With r2SCAN with HSE06 band edges, we obtain for a N atom occupying an O lattice site (NO) in La2SiO4Se (space group Pbcm) (on the 8e position, fractional coordinates 0.45, 0.23, 0.62) a zero-phonon line (ZPL) for electron capture at q = 0 of 3.13 eV, a Franck–Condon shift for electron capture at charge 0 of 0.98 eV, a mean phonon energy E_ph for capture of an electron by the 0 charge state of 25 meV, a lower bound to the Huang-Rhys S factor for electron capture at a centre in charge state 0 of 38.6, a classical barrier height E_b for radiationless electron capture at defect charge 0 of 1.18 eV and an emission peak energy for radiative electron capture in charge state 0 of 2.15 eV.